Simulation summary

SCAN gives NaAg$_3$SiSe$_4$ (P$\bar{4}$3m) a cell volume V of 264.5 Å³ and a number of atoms in the cell of 9. r2SCAN+U predicts that Ca$_2$MnVO$_4$ (P2/m) has a cell volume V (Z = 1) of 95.44 Å³ and a volume per atom of 11.93 Å³. DFT (PBEsol) gives MgCd$_2$Se$_3$ (P2$_1$) (remark: doubtful: it relaxed to a cell whose proportions differ from the given one's by over 8%) a cell volume V of 329.4 Å³, a number of formula units Z of 2 and a volume per atom of 27.45 Å³. DFT (PBE) gives monoclinic TlGaSe$_2$ (remark: it relaxed far from the starting structure) a cell volume V (Z = 16) of 1922 Å³. DFT (r2SCAN) gives PbNb$_2$O$_6$ (P$\bar{3}$) a cell volume V of 130.9 Å³ and a number of formula units Z of 1. r2SCAN+U+rVV10 predicts that CsNaCoCl$_4$ (P2$_1$/m) has a cell volume V of 394.4 Å³, a number of formula units Z of 2 and a volume per atom of 28.17 Å³. SevenNet-0 (machine-learned potential) predicts that YCo (Cmcm) has a cell volume V (8 atoms) of 161.8 Å³. r2SCAN+D3(BJ) gives C$_{10}$H$_6$Cl$_2$AgI$_4$N$_2$ (P$\bar{1}$) a cell volume V (25 atoms) of 448.2 Å³. PET-MAD-S 1.6 (machine-learned potential) gives Sn2Sb3As3 (Fmm2) a cell volume V (32 atoms) of 850.4 Å³ and a volume per atom of 26.58 Å³. SevenNet-l3i5 (machine-learned potential) gives TaNbMo2 (Fm-3m) a cell volume V of 272.1 Å³ and a number of atoms in the cell of 16. hybrid DFT (HSE06) gives LiLuO$_2$ (P2$_1$/m) a cell volume V (Z = 2) of 84.08 Å³. hybrid DFT (HSE06) predicts that Ta$_4$RhFe$_3$ (P4/mmm) has a cell volume V of 121.4 Å³, a number of atoms in the cell of 8 and a volume per atom of 15.18 Å³.